Simulation summary

1. La2NiGeN in P2_1/m: DFT-r2SCAN mean Bader basin volume (La) 22.2 Å³, mean Bader basin volume (Ni) 16.2 Å³, mean Bader basin volume (Ge) 29.1 Å³, mean Bader basin volume (N) 14.9 Å³